Computed values

Q: What does DFT-HSE06 give for Sc in place of Ti at the interface of C54-TiSi2(311) on Si(111) (1.3×10¹⁴ per cm²) (remark: the contact is strongly strained; an idealized interface; the same calculation in r2SCAN failed its lab check)?
A: The relative energy of an impurity replacing Ti in the first atomic layer of C54 TiSi2, with respect to the main interface site is 0.00 eV and the relative energy of a dopant substituting for Ti in bulk C54 TiSi2 (main interface site = 0) is 0.63 eV.

Task: estimate the r2SCAN+rVV10 shifted to the HSE06 gap result for Sr4Sb2S (Cmce, #64).
Answer: n (E ∥ a, λ = 589 nm) 3.87, refractive index for 589 nm light polarised parallel to the b-axis 3.47 and refractive index at 589 nm for light polarized along c 4.19

Q: What does r2SCAN+rVV10 give for P-4m2 InGaSb2(001) [zincblende (100)] on P21/c TaON(11-1)?
A: The ideal work of separation is 0.604 J m-2, the shortest interatomic distance across the interface is 1.92 Å and the interface dipole Δ is 0.314 eV.

Q: What does r2SCAN+U give for Sr2CaPuO6 (P21/c)?
A: The saturation magnetisation μ_0M_s is 0.16 T.

Task: estimate the DFT-r2SCAN result for Co2Pt5Ni3 (C2/m) (+1.6% biaxial strain in the (001) plane).
Answer: net magnetization 0.87 Bohr magnetons per atom

Task: estimate the r2SCAN+rVV10 result for C7H10BrNO4S (P-1, #2).
Answer: absolute value of eQV_zz/h at the sulfur nucleus 8.32 MHz, highest-frequency S NQR line 4.26 MHz, principal EFG component V_zz at the Br site 73.5 ×10²¹ V/m², EFG asymmetry parameter η at the Br site 0.13, absolute value of eQV_zz/h at the bromine nucleus 549 MHz and highest-frequency Br NQR line 275 MHz

Q: What does DFT-r2SCAN give for intermetallic Mg2Ag2Ga (Cmc21, #36)?
A: The spectral reflectance R(λ) at 450 nm is 74 %, the spectral reflectance R(λ) at 550 nm is 71 %, the spectral reflectance R(λ) at 633 nm is 75 % and the spectral reflectance R(λ) at 650 nm is 76 %.

Q: What does DFT-r2SCAN give for intermetallic Ta5Fe (P4/mmm, #123)?
A: The bulk modulus K is 200 GPa.

Task: estimate the DFT-r2SCAN result for FeCoB (iron cobalt boride) (Fmmm, #69).
Answer: calculated density 7.87 g cm⁻³, E_hull (compound itself excluded from the hull) 45 meV/atom, cohesion energy 5.41 eV atom⁻¹ and N(E_F) 0.51 per eV per atom

Q: What does DFT-r2SCAN give for Ga(SO4)F (C2/c, #15)?
A: The maximum phonon frequency is 1270 cm^-1, the highest LO phonon frequency at Γ is 1270 cm^-1, the phonon band center is 489 cm^-1, the Debye temperature θ_D from the average phonon frequency is 938 K, the largest phonon band gap is 391 cm^-1 and the zero-point energy is 90.9 meV/atom.

Q: What does DFT-r2SCAN give for CrGeON (Pmc21)?
A: The net magnetization is 0.00 Bohr magnetons per atom.

Q: What does PET-OMAD-S+D3(BJ) (machine-learned potential) give for RbNa2SbSeS3 (Cm)?
A: The min. optical phonon freq. at Γ (imag. as negative) is 53.59 cm^-1.

Q: What does r2SCAN+rVV10 give for BiPaTe4 (bismuth protactinium telluride) (P2/m, #10)?
A: The distance between the nearest protactinium and tellurium atoms is 2.97 Å and the distance between the nearest bismuth and tellurium atoms is 3.13 Å.

Q: What does rev-vdW-DF2 give for intermetallic ZrAgIn2 (P4/mmm, #123)?
A: The E_f is -0.25 eV atom⁻¹.

Q: What does DFT-r2SCAN give for Sr2AgAl7 (P-4m2)?
A: The color coordinate L* is 81, the CIELAB a* is 0.00, the color parameter b* is -2 and the C* (CIELAB color) is 2.

Q: What does r2SCAN+SOC give for n-type carriers in Ga2Ti2O7 (gallium titanium oxide) (P21/c, #14)?
A: The Seebeck coefficient at room temperature and a carrier concentration of 1e+18 cm⁻³ is -731 uV/K, the Seebeck coefficient at room temperature and a carrier concentration of 1e+19 cm⁻³ is -532 uV/K, the Seebeck coefficient at room temperature and a carrier concentration of 1e+20 cm⁻³ is -335 uV/K and the Seebeck coefficient at room temperature and a carrier concentration of 1e+21 cm⁻³ is -144 uV/K.